Simulation summary

At the r2SCAN+rVV10 level, P6/mmm BaAg5 (0001) on a R-3m SmSI (0001) substrate (remark: this method failed a lab check: work of separation) shows an interface separation energy of 0.36 J/m^2.

At the r2SCAN meta-GGA level, FeNb4S8 [P63/mmc] shows a magnetic moment per atom of 0.00 μ_B/atom.

At the r2SCAN meta-GGA level, RbKSnO3 [C2/c] shows an energy above hull (E_hull) of 0.0 meV per atom, an energy of cohesion of 4.00 eV per atom, a theoretical density of 4.32 g/cm3 and a formation energy with SOC of -1.768 eV per atom.

According to vdW-DF, rocksaline MgMoN2 (under +6.75% shear between [0001] and [11-20]) has a strain energy per atom of 22.67 meV per atom and a shear stress of 10.53 GPa.

At the r2SCAN+U level, BiMnCrO6 [P42nm] shows an electron effective mass mn* (density of states) of 0.60 m0, a Nc at 300 K of 1.2e+19 per cm³, an energy of the next same-spin conduction band above the lowest conduction band of 0.92 eV, a hole eff. mass of 3.6 m0, a hole DOS effective mass of 5.1 m0 and a Nv at 300 K of 2.9e+20 per cm³.

At the r2SCAN+D3(BJ)-ATM level, Cs2YLuS4 [P-3m1] shows a cell volume per atom of 28.0 Å^3/atom.

At the r2SCAN with HSE06 band edges level, a vacant silver site in alpha-silver antimony sulfide [C2/c] (4e site at (0, 0.49, 0.25), most favorable growth conditions for the defect) shows a formation energy (charge +1, Fermi level at VBM) of 0.85 eV and a formation energy (charge -1, Fermi level at VBM) of 1.22 eV.

According to WC, Heusler MgNi2Sb (remark: doubtful: the pseudopotential, basis or grid may have caused an error) has a frequency of the lowest Γ-point optical mode (negative values denote imaginary frequencies) of 107.6 cm-1.

According to HSE06 hybrid DFT, K2(OH)Br [P21/m] has a calculated Eg of 5.17 eV.

At the r2SCAN+D3(BJ) level, neutral tellurium on the sulfur site (next to 3 Hf) in Hf2ZrS4Te2 [P-3m1] (36-atom supercell, elemental reference states) shows a formation energy E_f of 1.53 eV.

At the r2SCAN meta-GGA level, KTlO(001) [C2/m] (top layer K, then O, from the bulk band edges) shows a conduction band minimum below the vacuum level of 1.13 eV.

At the r2SCAN meta-GGA level, PdSnSe [P213] shows a per-atom electron population of the occupied Se(4p) states of 4.5 and a normalized first moment of the occupied Se 4p projected density of states about EF of -3.29 eV.

According to r2SCAN with HSE06 band edges, interstitial Na in ZnInGaO4 [R3m] (in the growth that favours it most) has a formation energy (charge +1, Fermi level at VBM) of -1.04 eV and a formation energy (charge 0, Fermi level at VBM) of 1.94 eV.

According to PBE0, BiSAt [P21/m] (+1.5% uniaxial strain along [100]) has a calculated Eg (direct) of 2.721 eV.

At the r2SCAN meta-GGA level, BaGaSn [P63/mmc] shows a shear modulus of elasticity of 28.4 GPa, a tensile modulus of 68.5 GPa, a negative ratio of transverse to axial strain of 0.21, a theoretical density of 5.65 g/cm3, a bulk modulus under hydrostatic loading of 38.5 GPa and a universal elastic anisotropy (AU) of 0.42.

According to r2SCAN+rVV10 with HSE06 band edges, Se on Te's site in In2TeSe2 [I41md] (in the growth that favours it most) has a formation energy (charge +1, Fermi level at VBM) of 0.16 eV, a formation energy (charge 0, Fermi level at VBM) of 0.22 eV, a formation energy (charge -1, Fermi level at VBM) of 2.81 eV and a formation energy (charge -2, Fermi level at VBM) of 4.66 eV.

At the HSE06 hybrid DFT level, Sr2LaPaS6 [R3] shows a calculated Eg of 3.37 eV.

According to MS-PBEl, ZnZr3 [P-6m2] has a cell volume per atom of 21.4 Å^3/atom.

According to r2SCAN meta-GGA, TiTaPdCu [P4mm] has a real part of the dielectric function at 633 nm of 5.1 and an absorptive part ε2 of the complex permittivity for 633 nm light of 28.

At the r2SCAN meta-GGA level, ZnPt2RhO6 [Cmmm] shows a C11 of 347 GPa, a C12 of 164 GPa, a C13 of 133 GPa, a C22 of 365 GPa, a C23 of 160 GPa and a C33 of 342 GPa.

According to r2SCAN meta-GGA, YRh2P [Cmcm] has a K0 of 166 GPa.

According to r2SCAN meta-GGA, YScIr4 [F-43m] has an interband imaginary permittivity ε″ at 3 eV of 13 and an interband imaginary permittivity ε″ at 5 eV of 7.2.

According to r2SCAN+rVV10, CsErS2 [R-3m] (T = 300 K) has a phonon frequency at which cumulative κ_lat reaches 50% of the total of 50 cm-1 and a phonon frequency at which cumulative κ_lat reaches 90% of the total of 107 cm-1.

According to r2SCAN with HSE06 band edges, potassium on the barium site in BaDy2PdO5 [P4/mbm] (remark: further charges may be stable; 4f levels left out) has a (0/−1) charge transition level above the VBM of 0.63 eV and a (0/−1) charge transition level below the CBM of 3.26 eV.